Calculated properties

Q: What does PBEsol+DMFT give for V3Te (#223)?
A: The electronic specific heat coefficient is 8.228 mJ/(mol K²).

Task: estimate the r²SCAN result for Fe3AuN (#221).
Answer: E above hull 0.0 meV atom⁻¹, atomisation energy per atom 4.53 eV/atom, DOS at the Fermi level 0.48 per eV per atom, band value of the electronic specific heat coefficient 5.65 mJ/(mol K²), D_calc 10.75 g/cm^3 and DFT+SOC formation energy -0.094 eV/atom

Q: What does PBEsol+DMFT give for Co3Ga2Ge (#65) (+3.6% shear strain between [100] and [001])?
A: The electronic specific heat coefficient is 33.114 mJ/(mol K²).

Task: estimate the r²SCAN result for Nb2V4Zn3C3 (C2/c).
Answer: E above hull 0.0 meV atom⁻¹, atomisation energy per atom 5.39 eV/atom, DOS at the Fermi level 0.41 per eV per atom, band value of the electronic specific heat coefficient 11.5 mJ/(mol K²) and D_calc 7.00 g/cm^3

Q: What does PBEsol+DMFT give for NiMgZn5 (#123)?
A: The electronic specific heat coefficient is 5.859 mJ/(mol K²).

Task: estimate the PBEsol+DMFT result for Co3N (tricobalt nitride) (#182) (-1.5% biaxial strain in the (11-20) plane, other dimensions held).
Answer: electronic specific heat coefficient 38.708 mJ/(mol K²)

Q: What does PBEsol+DMFT give for a Ti2FeIn(110) slab (#123) (4.1 Å film)?
A: The electronic specific heat coefficient is 12.832 mJ/(mol K²).

Task: estimate the r²SCAN result for Pt2Cu5Au2 (C2/m).
Answer: E above hull 38 meV atom⁻¹, atomisation energy per atom 4.28 eV/atom, DOS at the Fermi level 0.29 per eV per atom, band value of the electronic specific heat coefficient 6.12 mJ/(mol K²), D_calc 14.82 g/cm^3 and DFT+SOC formation energy -0.093 eV/atom

Q: What does r2SCAN, harmonic, at constant volume give for CaIn7 (Fm-3m)?
A: The harmonic vibrational heat capacity at 298 K calculated with r2SCAN is 196.8 J/(mol K).

Q: What does r2SCAN+rVV10 give for Ta0.85W0.15O2.58 glass (remark: a learned potential made the glass)?
A: The vibrational entropy at 300 K is 2.50 k_B per atom and the zero-point energy is 72.0 meV atom⁻¹.

Task: estimate the r²SCAN result for V2CrRu (Fm-3m).
Answer: E above hull 26 meV atom⁻¹, atomisation energy per atom 5.04 eV/atom, DOS at the Fermi level 0.54 per eV per atom, band value of the electronic specific heat coefficient 5.08 mJ/(mol K²) and D_calc 8.07 g/cm^3

Task: estimate the PBEsol+DMFT result for Ru2Co3Ni2 (#160) (remark: not the ground state).
Answer: electronic specific heat coefficient 61.593 mJ/(mol K²)

Q: What does PBEsol+DMFT give for V2In (I4/mmm) (+3% uniaxial strain along [001])?
A: The electronic specific heat coefficient is 6.987 mJ/(mol K²).

Q: What does r²SCAN give for Y2Ni3Zn (P63/mmc)?
A: The E above hull is 44 meV atom⁻¹, the atomisation energy per atom is 4.32 eV/atom, the DOS at the Fermi level is 0.55 per eV per atom, the band value of the electronic specific heat coefficient is 7.86 mJ/(mol K²) and the D_calc is 7.30 g/cm^3.

Task: estimate the r2SCAN+U+rVV10 result for FrV2Cl8 (#12).
Answer: E above hull 87 meV atom⁻¹, DOS at the Fermi level 0.64 per eV per atom, band value of the electronic specific heat coefficient 16.7 mJ/(mol K²), D_calc 2.90 g/cm^3 and DFT+SOC formation energy -1.471 eV/atom

Q: What does r²SCAN give for Mg2Pt3Ga (#166)?
A: The E above hull is 46 meV atom⁻¹, the atomisation energy per atom is 4.69 eV/atom, the DOS at the Fermi level is 0.23 per eV per atom, the band value of the electronic specific heat coefficient is 3.30 mJ/(mol K²), the D_calc is 11.74 g/cm^3 and the DFT+SOC formation energy is -0.785 eV/atom.

Q: What does r2SCAN+rVV10 give for La4AsSeS2 (#10)?
A: The E above hull is 10 meV atom⁻¹, the atomisation energy per atom is 5.88 eV/atom, the DOS at the Fermi level is 0.45 per eV per atom, the band value of the electronic specific heat coefficient is 8.56 mJ/(mol K²) and the D_calc is 5.95 g/cm^3.

Q: What does r²SCAN give for CaCu5Al2 (#71)?
A: The E above hull is 163 meV atom⁻¹, the atomisation energy per atom is 3.68 eV/atom, the DOS at the Fermi level is 0.38 per eV per atom, the band value of the electronic specific heat coefficient is 7.12 mJ/(mol K²) and the D_calc is 5.47 g/cm^3.

Task: estimate the r²SCAN result for CuGa3 (#71).
Answer: E above hull 41 meV atom⁻¹, atomisation energy per atom 3.14 eV/atom, DOS at the Fermi level 0.32 per eV per atom, band value of the electronic specific heat coefficient 3.04 mJ/(mol K²) and D_calc 6.80 g/cm^3

Q: What does r²SCAN give for ScRh4ZnIn2 (#123)?
A: The E above hull is 0.0 meV atom⁻¹, the atomisation energy per atom is 4.74 eV/atom, the DOS at the Fermi level is 0.17 per eV per atom, the band value of the electronic specific heat coefficient is 3.28 mJ/(mol K²) and the D_calc is 10 g/cm^3.

Task: estimate the r²SCAN result for Sr2Pd3AuZn4 (#115).
Answer: E above hull 46 meV atom⁻¹, atomisation energy per atom 3.09 eV/atom, DOS at the Fermi level 0.35 per eV per atom, band value of the electronic specific heat coefficient 8.3 mJ/(mol K²), D_calc 7.88 g/cm^3 and DFT+SOC formation energy -0.573 eV/atom

Task: estimate the r²SCAN result for Sr6Ga5 (#71).
Answer: E above hull 110 meV atom⁻¹, atomisation energy per atom 2.63 eV/atom, DOS at the Fermi level 0.41 per eV per atom, band value of the electronic specific heat coefficient 10.8 mJ/(mol K²) and D_calc 4.12 g/cm^3

Q: What does PBEsol+DMFT give for a (100) film of ZrCo2P2 (about 7 Å thick (on the ordered crystal's own axes))?
A: The electronic specific heat coefficient is 10.725 mJ/(mol K²).

Task: estimate the GGA-PBEsol result for Ca2BiI (#166).
Answer: entropy at 298.15 K 186.80 J/(mol K)